Simulation summary

[r²SCAN] MgSbF5 (Immm): cell volume (14 atoms) = 204.7 Å³, volume per atom = 14.62 Å³